{"compound": "cadmium chloride (CdCl2)", "space_group": "No. 58", "method": "r2SCAN meta-GGA", "unit cell volume [Å³]": 149.6, "number of atoms in the cell": 6, "volume per atom [Å³]": 24.93}
{"compound": "Li2NbOsO6", "space_group": "R3", "method": "DFT (PBE)", "unit cell volume (hexagonal axes) [Å³]": 317.4, "number of formula units Z": 3, "volume per atom [Å³]": 10.58}
{"compound": "CH5ClN6", "space_group": "No. 14", "method": "r²SCAN+rVV10", "unit cell volume (52 atoms) [Å³]": 530.9}
{"compound": "HfRuGa", "space_group": "P-62m", "method": "DFT (PBEsol)", "unit cell volume [Å³]": 142.4, "number of formula units Z": 3, "volume per atom [Å³]": 15.82}
{"compound": "Ga2CuMg6", "space_group": "No. 189", "method": "PET-OMat-S (machine-learned potential)", "unit cell volume [Å³]": 174.4, "number of atoms in the cell": 9}
{"compound": "Hg3S2Se", "space_group": "No. 5", "method": "PBE+D4", "unit cell volume (12 atoms) [Å³]": 295.0, "volume per atom [Å³]": 24.58}
{"compound": "WTa2HfO10", "space_group": "No. 99", "method": "HSE06 hybrid DFT", "unit cell volume (14 atoms) [Å³]": 202.1, "volume per atom [Å³]": 14.43}
{"compound": "Al6ZnMgEu2", "space_group": "No. 21", "method": "DFT (PBEsol)", "unit cell volume [Å³]": 414.7, "number of atoms in the cell": 20, "volume per atom [Å³]": 20.74}
{"compound": "Pd6MnTi", "space_group": "No. 123", "method": "r2SCAN meta-GGA", "unit cell volume [Å³]": 118.5, "number of atoms in the cell": 8}
{"compound": "CuSiSO2", "space_group": "Pmc21", "method": "r²SCAN+D3(BJ)", "unit cell volume [Å³]": 140.8, "number of atoms in the cell": 10}
{"compound": "BaCuZnGe2", "space_group": "I-4m2", "method": "DFT (PBEsol)", "unit cell volume (Z = 2) [Å³]": 200.2}
{"compound": "rock-salt ZrN", "space_group": "Fm-3m", "method": "SCAN", "unit cell volume (8 atoms) [Å³]": 96.26}
{"compound": "Mn5Bi2Se2", "space_group": "P-3m1", "method": "r²SCAN+rVV10", "unit cell volume (9 atoms) [Å³]": 217.9}
{"compound": "Cs3ScB2O6", "space_group": "No. 14", "method": "r2SCAN meta-GGA", "unit cell volume [Å³]": 933.1, "number of formula units Z": 4, "volume per atom [Å³]": 19.44}
{"compound": "BiY2Ca7LiS4F16", "space_group": "No. 107", "method": "r²SCAN+rVV10", "unit cell volume [Å³]": 917.0, "number of atoms in the cell": 62}
{"compound": "SnP", "space_group": "Cmc21", "method": "SevenNet-0+D3(BJ) (machine-learned potential)", "unit cell volume (48 atoms) [Å³]": 1248, "volume per atom [Å³]": 26.00}
{"compound": "La2SrTe3", "space_group": "No. 164", "method": "r²SCAN+rVV10", "unit cell volume (Z = 1) [Å³]": 208.3}
{"compound": "OsReSi3", "space_group": "No. 116", "method": "r2SCAN meta-GGA", "unit cell volume (Z = 4) [Å³]": 286.6}
{"compound": "Al5CoMoTi3", "space_group": "No. 99", "method": "r2SCAN meta-GGA", "unit cell volume (Z = 1) [Å³]": 148.6}
{"compound": "In2SiS", "space_group": "I-42d", "method": "DFT (PBEsol)", "unit cell volume (Z = 4) [Å³]": 428.1}
{"compound": "Zr4Te5S", "space_group": "No. 12", "method": "PET-MAD-S 1.6 (machine-learned potential)", "unit cell volume [Å³]": 540.5, "number of formula units Z": 2}
{"compound": "CoZn2", "space_group": "No. 12", "method": "r2SCAN meta-GGA", "unit cell volume (Z = 2) [Å³]": 73.32, "volume per atom [Å³]": 12.22}
{"compound": "IrRhCoCu", "space_group": "P3m1", "method": "r2SCAN meta-GGA", "unit cell volume (4 atoms) [Å³]": 51.84, "volume per atom [Å³]": 12.96}
{"compound": "La3VAs5", "space_group": "P63/mcm", "method": "DFT (PBE)", "unit cell volume [Å³]": 414.9, "number of atoms in the cell": 18, "volume per atom [Å³]": 23.05}
{"compound": "Ba3GeO", "space_group": "No. 221", "method": "DFT (PBEsol)", "unit cell volume [Å³]": 151.8, "number of formula units Z": 1, "volume per atom [Å³]": 30.36}
{"compound": "CmNi", "space_group": "No. 63", "method": "r2SCAN meta-GGA", "unit cell volume [Å³]": 161.3, "number of atoms in the cell": 8}
{"compound": "GaZnAgTe3", "space_group": "No. 8", "method": "r2SCAN meta-GGA", "unit cell volume [Å³]": 360.2, "number of formula units Z": 2}
{"compound": "RuLaSi", "space_group": "No. 129", "method": "r2SCAN meta-GGA", "unit cell volume [Å³]": 129.7, "number of atoms in the cell": 6}
{"compound": "Ga2PSb", "space_group": "No. 160", "method": "DFT (PBEsol)", "unit cell volume (hexagonal axes) [Å³]": 290.0, "number of formula units Z": 3, "volume per atom [Å³]": 24.16}
{"compound": "yttrium monotelluride (YTe)", "space_group": "No. 187", "method": "DFT (PBEsol)", "unit cell volume [Å³]": 56.66, "number of atoms in the cell": 2}
{"compound": "Nd2Te5", "space_group": "No. 63", "method": "r²SCAN+rVV10", "unit cell volume [Å³]": 869.7, "number of formula units Z": 4}
{"compound": "Te5S3", "space_group": "No. 221", "method": "DFT (PBE)", "unit cell volume (8 atoms) [Å³]": 214.6}